PBE predicts that Pt₂CuAl in P4/mmm, tetragonal has a conventional cell volume of 56.67 Å³ and a number of formula units Z of 1.

r2SCAN gives ScZr11 in P6/mmm a conventional cell volume (Z = 1) of 280.7 Å³ and a volume per atom of 23.39 Å³.